Computed values

[DFT-r2SCAN] Ni3InSnS2 [R-3m, no. 166]: energy above the convex hull = 26 meV atom⁻¹, cohesive energy = 4.07 eV atom⁻¹, DOS at the Fermi level = 0.61 per eV per atom, unenhanced Sommerfeld coefficient γ = 10.08 mJ/(mol K²), mass density = 6.93 g/cm3, E_form (SOC) = -0.420 eV atom⁻¹
[DFT-r2SCAN] Ca2Mg3Ga [R-3m, no. 166]: energy above the convex hull = 45 meV atom⁻¹, cohesive energy = 2.24 eV atom⁻¹, DOS at the Fermi level = 0.61 per eV per atom, unenhanced Sommerfeld coefficient γ = 8.58 mJ/(mol K²), mass density = 2.40 g/cm3
[DFT-r2SCAN] TaNb6Ge [R-3m, no. 166]: energy above the convex hull = 91 meV atom⁻¹, cohesive energy = 6.41 eV atom⁻¹, DOS at the Fermi level = 0.76 per eV per atom, unenhanced Sommerfeld coefficient γ = 14.32 mJ/(mol K²), mass density = 9.56 g/cm3, E_form (SOC) = -0.104 eV atom⁻¹
[r2SCAN+rVV10] amorphous GaInHfOx (Ga:In:Hf = 40:31:29) (remark: a learned potential made the glass): vibrational entropy at 300 K = 2.51 k_B per atom, zero-point energy per atom = 66.2 meV atom⁻¹